{"formula": "Cu2Th", "sg": "P6/mmm, no. 191", "xc": "r2SCAN", "Im ε_inter at ħω = 0.5 eV": 56, "Im ε_inter at ħω = 0.75 eV": 44, "Im ε_inter at ħω = 1 eV": 41, "Im ε_inter at ħω = 1.25 eV": 45, "Im ε_inter at ħω = 1.5 eV": 43, "Im ε_inter at ħω = 2 eV": 16}
{"formula": "Ga4Cu3IrCa2", "sg": "P-4m2, no. 115", "xc": "r2SCAN", "Im ε_inter at ħω = 3 eV": 7.0, "Im ε_inter at ħω = 5 eV": 6.8}
{"formula": "AgRh4Te8", "sg": "F-43m", "xc": "r2SCAN+rVV10", "Im ε_inter at ħω = 0.5 eV": 22, "Im ε_inter at ħω = 0.75 eV": 35, "Im ε_inter at ħω = 1 eV": 27, "Im ε_inter at ħω = 1.25 eV": 9.2, "Im ε_inter at ħω = 1.5 eV": 12, "Im ε_inter at ħω = 2 eV": 15}
{"formula": "Ag2Ca6Sr", "sg": "C2/m, no. 12", "xc": "r2SCAN", "Im ε_inter at ħω = 3 eV": 1.9, "Im ε_inter at ħω = 5 eV": 2.5}
{"formula": "PdMgP", "sg": "P-62m, no. 189", "xc": "r2SCAN", "Im ε_inter at ħω = 0.5 eV": 60, "Im ε_inter at ħω = 0.75 eV": 39, "Im ε_inter at ħω = 1 eV": 15, "Im ε_inter at ħω = 1.25 eV": 8.2, "Im ε_inter at ħω = 1.5 eV": 7.6, "Im ε_inter at ħω = 2 eV": 4.6}
{"formula": "PtNbZr2", "sg": "P4/mmm, no. 123", "xc": "r2SCAN", "Im ε_inter at ħω = 3 eV": 12, "Im ε_inter at ħω = 5 eV": 13}
{"formula": "LaOTeS2", "sg": "P4/nmm, no. 129", "xc": "r2SCAN", "Im ε_inter at ħω = 3 eV": 2.2, "Im ε_inter at ħω = 5 eV": 2.8}
{"formula": "Cu2Pt5", "sg": "C2/c, no. 15", "xc": "r2SCAN", "Im ε_inter at ħω = 0.5 eV": 147, "Im ε_inter at ħω = 0.75 eV": 112, "Im ε_inter at ħω = 1 eV": 82, "Im ε_inter at ħω = 1.25 eV": 53, "Im ε_inter at ħω = 1.5 eV": 35, "Im ε_inter at ħω = 2 eV": 22}
{"formula": "Cu3IrSc4", "sg": "R-3m, no. 166", "xc": "r2SCAN", "Im ε_inter at ħω = 3 eV": 7.7, "Im ε_inter at ħω = 5 eV": 11}
{"formula": "La2Pt3ZnAl4", "sg": "P-4m2", "xc": "r2SCAN", "Im ε_inter at ħω = 3 eV": 6.9, "Im ε_inter at ħω = 5 eV": 8.3}
{"formula": "MgMoRh6", "sg": "P4/mmm", "xc": "r2SCAN", "Im ε_inter at ħω = 0.5 eV": 76, "Im ε_inter at ħω = 0.75 eV": 65, "Im ε_inter at ħω = 1 eV": 64, "Im ε_inter at ħω = 1.25 eV": 64, "Im ε_inter at ħω = 1.5 eV": 65, "Im ε_inter at ħω = 2 eV": 44}
{"formula": "PtMoTi2", "sg": "P4/mmm, no. 123", "xc": "r2SCAN", "Im ε_inter at ħω = 3 eV": 18, "Im ε_inter at ħω = 5 eV": 12}